DFT results

HSE06 run on KNaWCl6 (P-31c) finished: size of the largest magnetic moment inside any tungsten atomic sphere = 1.24 Bohr magnetons